The 193Ir Mössbauer spectrum of CaIrO3 (space group R-3c) was studied in r²SCAN, where its Ir isomer shift relative to Ir metal equals -1.21 mm/s.
Within r2SCAN+U shifted to the HSE06 gap, KSrCrO₄ (space group Pnma) is found to have a theoretical offset of the absorption onset above the band gap of 0.15 eV, a direct absorption onset at α = 10 μm⁻¹ of 4.06 eV, a 589 nm absorption coefficient due to k-conserving transitions of 0.0070 per μm and a η_max of an ideal 0.5 μm thick solar cell (direct transitions only) of 11.2 %.
Within r²SCAN, C on N's site next to Ge on Si's site in beta-Si3N4 (space group P63/m) (remark: some electrons of C_N–Ge_Si(-3) may be the host's own) is found to have a metastable (2-/3-) CTL above the VBM of 3.77 eV.
Within HISS, Na₂HgSiS₄ (space group I4̄2m) is found to have a lowest optical phonon frequency at Γ (imaginary shown as negative) of 52.67 1/cm.